Computed values

Crystal	Symmetry	System	Method	Result
Ra<sub>2</sub>EuWO<sub>6</sub>	No. 225	Eu-151 Mossbauer data	r2SCAN meta-GGA	isomer shift against EuF3 (Eu) -7.3 mm/s
EuPt<sub>2</sub>InSi	No. 129	Eu-151 Mossbauer data	r2SCAN meta-GGA	isomer shift against EuF3 (Eu) -8.3 mm/s; quadrupole coupling (Eu) 9.75 mm/s; field gradient Vzz (Eu) 7.76 ×10²¹ V/m²; field gradient's asymmetry (Eu) 0.01